DFT-HSE06 gives trigonal kalsilite (AlKO4Si) a magnetic moment of 0.0 μB/atom.